First-principles data

| crystal | space group | method | net magnetic moment [μB per formula unit] |
|---|---|---|---|
| hexagonal thallium(I) orthoborate | P63/m | r2SCAN meta-GGA | 0.00 |